First-principles data

Formula	Space group	Method	γ (r2SCAN) [mJ/(mol K²)]
MoZrN	#129	r2SCAN with the coupling to phonons	4.38
Ba2Pt2Au	Immm	r2SCAN with the coupling to phonons	5.07